DFT results

orthorhombic Ba2 S4 Ti1 (Pnma, orthorhombic), Ti interstitial by r2SCAN+rVV10 with HSE06 band edges (remark: From another starting structure this defect rearranged the whole cell, so a lower form exists, its energies are upper limits, and its levels may be wrong) => (+/-) defect level above the top of the valence band 2.52 eV, (+/-) defect level below the bottom of the conduction band 0.44 eV
orthorhombic As2 B4 P1 Sb1 (Pmm2, orthorhombic), +0.5% equibiaxial strain in (100) by GFN1-xTB (tight binding) => volume per atom 13.7 Å3/atom
monoclinic As4 Mn1 Ni1 (P2/m, monoclinic) by r2SCAN + spin-orbit coupling => Ni orbital moment for magnetization along the b axis -0.001 Bohr magnetons
Mo₀.₁₂₅Sc₀.₈₇₅N (Fm3̄m, cubic), randomly substituted solid solution by r2SCAN meta-GGA => formation energy from the elements -1.98 eV/atom
rhombohedral ordered In₀.₅Al₀.₅Sb (R3m, rhombohedral), -2% equibiaxial strain in (0001) by rev-vdW-DF2 (remark: without LO-TO splitting) => highest optical phonon frequency at Γ 302 cm-1
Fe (110) bonded to Zr-ended CaZrO₃ (010) (orthorhombic perovskite structure) by r2SCAN+rVV10 with HSE06 band edges => electron Schottky barrier 2.04 eV
orthorhombic Ba1 Ge6 N8 (Imm2, orthorhombic) by r2SCAN meta-GGA => elastic modulus c44 56.6 GPa, elastic modulus c55 101 GPa, elastic modulus c66 64.3 GPa
monoclinic N2 Se2 Sr5 (C2/m, monoclinic) by MACE-MPA-0 (machine-learned potential) => volume per atom 27.2 Å3/atom
(112̄0) hexagonal Ca1 Y3 surface (P6̄m2, hexagonal), slab thickness = 7.2 Å by HSE06 hybrid DFT => density of states within about 0.2 eV of the Fermi energy 1.234 states/eV per atom
C14H24FeKN8 (I4/m) by r2SCAN+rVV10 => separation of the two highest valence bands in the VBM spin channel 0.00 eV, energy distance to the opposite-spin VBM 0.58 eV
rhombohedral Bi1 Ga1 O3 (R3c, rhombohedral) by r2SCAN meta-GGA (remark: without LO-TO splitting) => highest optical phonon frequency at Γ 689 cm-1
monoclinic Ag1 Pd1 Sr4 (C2/c, monoclinic) by r2SCAN meta-GGA => Sr 4d partial density of states at the Fermi level per eV per Sr atom 0.57, Pd 4d partial density of states at the Fermi level per eV per Pd atom 0.073, Ag 4d partial density of states at the Fermi level per eV per Ag atom 0.023
orthorhombic Al1 As1 Ge2 Si2 (Pmn2₁, orthorhombic) by Boltzmann equation in r2SCAN+rVV10 => relative coherence contribution to the lattice thermal conductivity at 300 K (BTE, r2SCAN) 1.79 %, mean relative phonon linewidth at 300 K (BTE, r2SCAN) 0.19 %, mean phonon thermal conductivity κph at 300 K calculated using r2SCAN with van der Waals corrections 68.6 W m⁻¹ K⁻¹
orthorhombic B3 Ga1 Ti2 (Imm2, orthorhombic) by PET-OMat-S (machine-learned potential) => volume per atom 10.5 Å3/atom
B3 beryllium selenide, -1.2% equibiaxial strain in (111) by LAK => strain energy per atom 3.180 meV/atom, avg. in-plane stress (+ = tension) -2.448 GPa
RbNaS (P4/nmm), interstitial S by r2SCAN+rVV10 with HSE06 band edges => number of unpaired electrons in the +2 charge state 0.00, number of unpaired electrons in the +1 charge state 1, number of unpaired electrons in the 0 charge state 0.00, number of unpaired electrons in the -2 charge state 0.00
monoclinic Cu1 K2 O6 Pt2 (C2/m, monoclinic) by r2SCAN shifted to the HSE06 gap => refractive index in the long-wavelength limit 2.07, high-frequency dielectric constant ε∞ 4.30, index of refraction n for 589 nm light 2.13, long-wavelength Δn 0.294, birefringence value (Δn) at λ = 589 nm 0.334, Abbe number 26
rhombohedral Cs1 In16 Ni18 Rb1 Sb4 (R3m, rhombohedral) by r2SCAN+rVV10 => volume per atom 19.1 Å3/atom
rhombohedral Al1 O24 P6 Ta3 (R3, rhombohedral) by r2SCAN meta-GGA (remark: without LO-TO splitting) => highest optical phonon frequency at Γ 1331 cm-1
tetragonal Ba3 N2 O1 Zn1 (P4/mmm, tetragonal) by HSE06 + spin-orbit coupling => S_undoped(600 K) with DOS scattering -723 uV/K, S_undoped(900 K) with DOS scattering -574 uV/K
monoclinic Au1 Cu2 La2 (C2/m, monoclinic) by r2SCAN meta-GGA => bare intraband plasma frequency ħω_p 3.17 eV, minimum unscreened ħω_p over polarizations 2.69 eV, lowest bulk plasmon energy 11.39 eV, negative of the ratio of the real to the imaginary part of the permittivity at 633 nm 0.79, absorptance averaged over the solar spectrum in the opaque limit 36 %, VLT (10 nm film) 40 %
trigonal S6 Sn2 Te1 (P3̄1m, trigonal) by r2SCAN+rVV10 => volume per atom 23.8 Å3/atom
tetragonal Ag1 Ge1 Pd6 (P4/mmm, tetragonal) by r2SCAN meta-GGA => Vzz(Ag) 2.39 ×10²¹ V/m², ηQ(Ag) 0.00, Vzz(Ge) -1.92 ×10²¹ V/m², ηQ(Ge) 0.00, Ge quadrupolar coupling constant CQ (absolute value) 9.08 MHz, highest pure quadrupole resonance frequency of germanium 1.51 MHz
cubic Au3 Hf1 Na1 Te4 (P4̄3m, cubic), neutral Te vacancy, 36-site supercell by r2SCAN meta-GGA => mean outward relaxation of the nearest neighbours around the defect -0.776 Å, largest displacement of a host atom 1.038 Å
CaIrGeSi2 (I4mm) by r2SCAN meta-GGA => plasma energy 4.24 eV, rms electron group velocity at EF 5.98 ×10⁵ m/s, bulk resistivity × electron mean free path 17.2 ×10⁻¹⁶ Ω m², ωp,min 4.04 eV, max. plasma freq. 4.62 eV, ρ × λ (best axis) 14.9 ×10⁻¹⁶ Ω m²
Sr2AgWO6 (C2/m) by r2SCAN meta-GGA => conduction-band effective mass 2.60 mₑ
tetragonal Ag1 In3 Sb2 Te2 (P4̄m2, tetragonal) by Boltzmann equation in r2SCAN+rVV10 (remark: without scattering by electrons) => lattice thermal conductivity anisotropy ratio κ_max/κ_min at 300 K (BTE, r2SCAN) 1.61, smallest eigenvalue of the κL tensor at 300 K (r2SCAN-BTE) 1.94 W m⁻¹ K⁻¹, directionally averaged lattice thermal conductivity κL at 300 K from the r2SCAN phonon BTE 2.72 W m⁻¹ K⁻¹
BaAgP (P63/mmc) by sX-LDA => theoretical minimum vertical band gap 0.841 eV
rhombohedral Li1 N1 O1 Pb1 (R3m, rhombohedral) by SevenNet-l3i5 (machine-learned potential) (remark: without LO-TO splitting) => highest optical phonon frequency at Γ 494 cm-1
trigonal Al2 Fe3 Si1 (P3̄m1, trigonal) by r2SCAN meta-GGA => CIELAB lightness L* 73, yellowness (b*) 8
tetragonal Al3 Cu1 Rh1 (I4mm, tetragonal) by PET-OMat-S (machine-learned potential) => formation energy from the elements -0.49 eV/atom
InSb(P2O7)2 (Pna21), (100) surface, ending in O over O, half a plane of O and O, from the bulk band edges by HSE06 hybrid DFT => surface EA 5.38 eV